DFT results

Crystal & Symmetry & Case & Method & Remark & Result \\
\hline
Ba₃BO₃As & P6₃/mmc, #194 & samarium on the barium site (SmBa), 2b site (0, 0, 0.25) & r2SCAN with HSE06 band edges & further charges may be stable; 4f levels left out & (+/0) defect level above the top of the valence band 2.23 eV; (+/0) defect level below the bottom of the conduction band 0.06 eV \\
ZrCaSr₃O₆ & R3̄c, #167 & - & r2SCAN & - & total magnetic moment per atom 0.00 μB per atom \\